First-principles data

Task: estimate the RPA+ on HSE06's orbitals result for H migration by the interstitial mechanism in Si2N2O (orthorhombic, charge +1) (remark: this method missed its lab check).
Answer: migration energy along the [0 0 1] direction 1.75 eV

Q: What does GGA-PBEsol give for CaCu4Cd (F-43m, cubic)?
A: The lowest zone-centre optic mode frequency (negative when imaginary) is 101.8 cm^-1.

Q: What does r²SCAN shifted to the HSE06 gap give for Na2MgNpS4 (P2/m, monoclinic)?
A: The calculated absorption onset energy minus bandgap is 0.18 eV, the optical absorption edge at 10 μm⁻¹ (direct transitions only) is 3.63 eV, the coefficient of direct absorption for 589 nm light is 0.00 per μm and the limiting efficiency of a 0.5-micrometre-thick solar cell based on the direct absorption spectrum is 4.9 %.

Q: What does HSE give for InGeP (P3m1, trigonal)?
A: The calculated band gap E_g is 0.71 eV.

Q: What does r²SCAN+rVV10 give for Y6AuBi2 (P-62m)?
A: The density ρ is 7.41 g/cc.

Task: estimate the r²SCAN result for SrZn6Ga4 (P-6m2, hexagonal).
Answer: Sr 4d projected DOS at the Fermi level (states/eV per Sr atom) 0.20, Zn 3d projected DOS at the Fermi level (states/eV per Zn atom) 0.010, Ga 4s projected DOS at the Fermi level (states/eV per Ga atom) 0.045 and Ga 4p projected DOS at the Fermi level (states/eV per Ga atom) 0.35

Q: What does DD-RSH-CAM give for interstitial H in YBiO3 (R3c, rhombohedral) (remark: further charges may be stable)?
A: The (-/+) thermodynamic transition level above the valence band edge is 3.76 eV and the (-/+) thermodynamic transition level below the conduction band edge is 1.30 eV.

Q: What does r²SCAN give for YCrSe3 (Pnma, orthorhombic)?
A: The calculated lowest direct bandgap is 0.47 eV.